Calculated properties

At the r2SCAN level, NbSnS2Se2 (space group C2/m) (remark: doubtful: it includes the strain energy of another functional's geometry) shows a formation energy from the elements of -0.70 eV atom⁻¹.

According to r2SCAN, Ga4Pt3IrY2 (space group No. 115) has a formation energy from the elements of -1.00 eV atom⁻¹.